Simulation summary

Sc2AlB6 (Pbam)
functional: r2SCAN meta-GGA
maximum phonon frequency ω<sub>max</sub> at the Gamma point (no NAC): 967 cm^-1
lowest optical phonon frequency: 163 cm^-1
phonon ω<sub>rms</sub>: 553 cm^-1

CaNi2Al8 (Pbam)
functional: r2SCAN meta-GGA
maximum phonon frequency ω<sub>max</sub> at the Gamma point (no NAC): 435 cm^-1
lowest optical phonon frequency: 83 cm^-1
in-phase vibration frequency of Ca and its periodic replicas: 183 cm^-1